DFT-r2SCAN predicts that Ca2GaAl (P4/mmm) has a width of the hyperbolic region of 0.00 eV and an absorptive part ε_2 of the interband dielectric function averaged from 800 to 2500 nm of 11. DFT-r2SCAN gives Al3Ni2MgLa2 (Cm) a width of the hyperbolic region of 0.00 eV and an absorptive part ε_2 of the interband dielectric function averaged from 800 to 2500 nm of 34. DFT-r2SCAN gives IrCeGeH (P-6m2) a width of the hyperbolic region of 0.00 eV and an absorptive part ε_2 of the interband dielectric function averaged from 800 to 2500 nm of 31. DFT-r2SCAN predicts that Zn6ZrMg (Amm2) has a width of the hyperbolic region of 0.00 eV and an absorptive part ε_2 of the interband dielectric function averaged from 800 to 2500 nm of 39. DFT-r2SCAN gives Co5ZrB2 (Immm) a width of the hyperbolic region of 0.00 eV and an absorptive part ε_2 of the interband dielectric function averaged from 800 to 2500 nm of 52. DFT-r2SCAN predicts that Zn2AuPtBa (I4mm) has a width of the hyperbolic region of 0.00 eV and an absorptive part ε_2 of the interband dielectric function averaged from 800 to 2500 nm of 23. DFT-r2SCAN gives ZrPa5 (C2/m) a width of the hyperbolic region of 0.00 eV and an absorptive part ε_2 of the interband dielectric function averaged from 800 to 2500 nm of 99. DFT-r2SCAN gives Zn3PdCa2 (R-3m) a width of the hyperbolic region of 0.00 eV and an absorptive part ε_2 of the interband dielectric function averaged from 800 to 2500 nm of 33.